Calculated properties

When LiAlS2 (R3m) is calculated with MACE-MPA-0 (machine-learned potential), the volume of the unit cell (hexagonal axes) is 240.9 Å³, the number of atoms in the cell is 12 and the volume per atom is 20.08 Å³.
We ran DFT-r2SCAN on CaZn2 (P6/mmm, hexagonal) and found that its unit-cell volume is 64.66 Å³, its number of atoms in the cell is 3 and its volume per atom is 21.55 Å³.
We ran DFT (LDA) on Si4Ge3C (P-43m, cubic) and found that its unit cell volume is 139.2 Å³ and its number of formula units Z is 1.
We ran DFT (LDA) on La3YAs4 (Pm-3m) and found that its volume of the unit cell is 215.0 Å³, its number of formula units Z is 1 and its volume per atom is 26.87 Å³.
We ran r²SCANh on chalcopyrite GaAlAs2 and found that its volume of the unit cell is 363.0 Å³ and its number of formula units Z is 4.
When HSnPO3 (Cc, monoclinic) is calculated with rev-vdW-DF2, the cell volume (24 atoms) is 339.4 Å³.
When ScMn6Ge6 (P6/mmm, hexagonal) is calculated with DFT-r2SCAN, the volume of the unit cell (Z = 1) is 184.0 Å³ and the volume per atom is 14.15 Å³.
We ran PET-MAD-S 1.6 (machine-learned potential) on Ca3BeF8 (Cmmm, orthorhombic) and found that its unit cell volume is 292.6 Å³ and its number of atoms in the cell is 24.